First-principles data

ZnHg2S3 in Cmc21, native S interstitial
functional: the study of a defect in DD-RSH-CAM (with r2SCAN's lattice and size correction)
donor ionisation energy EC − ED calculated with DD-RSH-CAM: 0.71 eV
DD-RSH-CAM depth of the defect's deepest level from the nearer band edge: 0.71 eV

PdSi64 in P-43m, interstitial Zn
functional: the study of a defect in DD-RSH-CAM (with r2SCAN's lattice and size correction)
donor ionisation energy EC − ED calculated with DD-RSH-CAM: 0.39 eV
DD-RSH-CAM depth of the defect's deepest level from the nearer band edge: 0.51 eV